crystal  symmetry  theory  result
tetragonal NiAu4  I4/m  GGA-PBEsol  volume of the conventional unit cell (10 atoms) 157.3 Å³
tetragonal Mg2ScAg  I4/mmm  PET-OMat-S (machine-learned potential)  volume of the conventional unit cell 335.9 Å³; number of formula units Z 4
orthorhombic germanium dichloride  Pnma  rev-vdW-DF2  volume of the conventional unit cell (Z = 4) 298.6 Å³; volume per atom 24.88 Å³
tetragonal MgCd3  I4/mmm  r2SCAN+D3(BJ)  volume of the conventional unit cell 165.5 Å³; number of formula units Z 2; volume per atom 20.69 Å³